Simulation summary

Q: What does r²SCAN give for tetragonal K2SnCl4I2 [I4/mmm, No. 139]?
A: The E_f is -1.48 eV atom⁻¹.

Task: estimate the r2SCAN+rVV10 result for hexagonal MoSi2N4 [P6_3/mmc, No. 194].
Answer: E_f -1.16 eV atom⁻¹

Q: What does r²SCAN give for tetragonal Zr-Fe-Pd compound ZrFePd2 [I4/mmm, No. 139]?
A: The E_f is -0.47 eV atom⁻¹.

Task: estimate the r2SCAN+rVV10 result for Rb3Pu2ZrSe6 [C2/m].
Answer: E_f -1.73 eV atom⁻¹